DFT results

PtZrSe3Te (P3m1) / vdW-DF3-opt2 / cell volume V (Z = 1): 143.8 Å³
rhombohedral Nb3Mo3CuAl (R3) / hybrid DFT (HSE06) / cell volume V (hexagonal axes, Z = 3): 378.3 Å³ / volume per atom: 15.76 Å³
MoRh2Cu (I4/mmm) / MACE-MPA-0 (machine-learned potential) / cell volume V (8 atoms): 111.0 Å³ / volume per atom: 13.88 Å³
trigonal Sc2CF2 (P-3m1) / DFT (PBEsol) / cell volume V (Z = 1): 63.42 Å³ / volume per atom: 12.68 Å³
GePt3S4 (Pmmm) / PET-OMAD-S (machine-learned potential) / cell volume V: 154.1 Å³ / number of atoms in the cell: 8 / volume per atom: 19.26 Å³
diamond cubic tin / DFT (PBE) / cell volume V (8 atoms): 292.1 Å³ / volume per atom: 36.51 Å³
monoclinic Sr3Mg2Cu4 (C2/m) / DFT (r2SCAN) / cell volume V: 446.0 Å³ / number of formula units Z: 2
tetragonal ordered Mg0.2Cd0.8Se (I-4) / r²SCAN+SOC / cell volume V: 565.6 Å³ / number of atoms in the cell: 20
monoclinic Li4CrN3 (C2/m) / DFT (r2SCAN) / cell volume V (Z = 4): 306.9 Å³
hexagonal YCu2Al3 (P6/mmm) / DFT (r2SCAN) / cell volume V (6 atoms): 98.52 Å³ / volume per atom: 16.42 Å³
orthorhombic Al3GaPAs3 (Pmm2) / PET-OMAD-S (machine-learned potential) / cell volume V (8 atoms): 177.5 Å³
monoclinic SrCa(O2)2 (C2) / DFT (r2SCAN) / cell volume V: 166.2 Å³ / number of formula units Z: 2
SiO2 (Pna21) / r²SCAN+rVV10 / cell volume V (Z = 4): 168.6 Å³
half-Heusler YbPtSb / DFT (PBEsol) / cell volume V (Z = 4): 277.4 Å³
GeS2 (Cmc21) / DFT (r2SCAN) / cell volume V: 292.0 Å³ / number of formula units Z: 4
trigonal InAl2F9 (P321) / DFT (r2SCAN) / cell volume V: 146.6 Å³ / number of formula units Z: 1